DFT (LDA) predicts that CsRbK4I6 (C2/m) has a unit cell volume (24 atoms) of 997.6 Å³.

hybrid DFT (HSE06) gives Ga5P3As2 (Cm) a unit cell volume (20 atoms) of 427.4 Å³.

DFT-PBEsol gives hexagonal AgBa₂LiP₂ (P-6m2, hexagonal) a unit cell volume (6 atoms) of 148.8 Å³.

DFT (r2SCAN) gives MnCoRhSi (F-43m) a unit cell volume (Z = 4) of 194.7 Å³ and a volume per atom of 12.17 Å³.

r2SCAN+D3(BJ) predicts that monoclinic CdCu₂SSnTe₃ (Cm, monoclinic) has a unit cell volume (16 atoms) of 435.9 Å³ and a volume per atom of 27.24 Å³.

r2SCAN+rVV10 predicts that Y2Pd2O7 (Fd-3m) has a unit cell volume of 1035 Å³ and a number of formula units Z of 8.

DFT-PBEsol gives SrCu2SiSe4 (I-42m) a unit cell volume (16 atoms) of 355.5 Å³ and a volume per atom of 22.22 Å³.

PET-OMAD-S (machine-learned potential) predicts that monoclinic AlS₂Sc₄Se (P2/m, monoclinic) has a unit cell volume of 149.9 Å³ and a number of formula units Z of 1.